DFT results

ScCuAl4 [P4/mmm, No. 123]; r2SCAN; room-temperature resistivity 12.0 μΩ cm
triplite-type Co2(PO4)F; r²SCAN+U; elastic stiffness constant C46 3.5 GPa
SnSiSe3 [P-31m]; r²SCAN+rVV10; density of states at the Fermi level 0.38 per eV per atom
Sr2LaCu2GaO7 [Ima2, No. 46]; r2SCAN; Néel temperature TN 209 K; MFA critical temperature Tc 367 K; θCW -312 K; magnon band width 432 meV; maximum spin-wave velocity 140 km/s
NaZnZr2F11 [C2/m, No. 12], free holes; HSE06 with spin–orbit coupling; maximum S²σ/τ at 300 K 16 ×10¹⁰ W/(m K² s); maximum S²σ/τ at 600 K 19 ×10¹⁰ W/(m K² s); maximum S²σ/τ at 900 K 20 ×10¹⁰ W/(m K² s)
PaNI [R-3m, No. 166]; r²SCAN+rVV10; energy above the convex hull 0.0 meV per atom; cohesive energy 6.13 eV atom⁻¹; density 8.46 g cm⁻³; formation energy with SOC -1.771 eV atom⁻¹
Fr2AgBr5 [I4mm, No. 107]; r²SCAN+rVV10 shifted to the HSE06 gap; n∞ 2.80; electronic dielectric constant 7.87; n at 589 nm 1.21; long-wavelength birefringence 1.031; refractive-index anisotropy at 589 nm 0.118; direct absorption edge (α = 1 μm⁻¹) 1.12 eV
Ag3Pd [I4/mmm, No. 139]; r2SCAN; frequency of the lowest Γ-point optical mode (negative values denote imaginary frequencies) 117.9 1/cm
PtAg2Au6 [C2/m, No. 12]; r2SCAN; distance between nearest gold atoms 2.86 Å; distance between nearest silver atoms 2.87 Å; minimum Pt–Au interatomic distance 2.87 Å
Mg4RhPtSi2 [P-6m2]; r2SCAN (remark: metallic, and in good metals electrons carry most of the heat); κel at 300 K from the Wiedemann–Franz relation 91 W/mK; B/G 1.50; longitudinal sound velocity 5.95 km/s; vt 3.53 km/s; mean sound velocity vm 3.91 km/s; Debye temp. 455 K; minimum lattice thermal conductivity κ_min 1.1 W/mK
ScMgIr4Ga2 [P4/mmm, No. 123]; r2SCAN; incompressibility 211 GPa
MnH2P2O7 [C2/c]; r²SCAN+U and HSE06; highest infrared-active longitudinal optical mode frequency 2963 1/cm